- WSTe [R3m]: r²SCAN+D3(BJ) volume of the conventional unit cell (hexagonal axes) 388.2 Å³, number of atoms in the cell 18